DFT results

Formula & Symmetry & System & Method & Remark & Result \\
\hline
Sn4Ge7Si & No. 156 & -2% equibiaxial strain in (0001) & r2SCAN meta-GGA & doubtful & energy relative to the unstrained cell 8.732 meV/atom \\
Ni3Si & Pmmn & - & r2SCAN meta-GGA & - & resistivity times mean free path along worst axis 12.7 ×10⁻¹⁶ Ω m² \\
PdTcI6 & No. 12 & - & r²SCAN+rVV10 & - & mean electron mass 1.20 m_e \\
Ruddlesden–Popper Sr3Ti2O7 & No. 139 & Ti-site Nb (Nb_Ti) & r²SCAN with HSE06 band edges & further charges may be stable & transition level above valence band (+1/0) 3.44 eV; transition level below conduction band (+1/0) 0.00 eV \\